r2SCAN+rVV10 run on monoclinic P1 Se1 Sn4 Te2 (P2/m, No. 10) finished: plasma frequency = 4.11 eV, rms Fermi velocity = 7.53 ×10⁵ m/s, resistivity times mean free path = 23.7 ×10⁻¹⁶ Ω m², lowest plasma frequency = 3.73 eV, highest plasma frequency = 4.32 eV, resistivity times mean free path along best axis = 21.0 ×10⁻¹⁶ Ω m²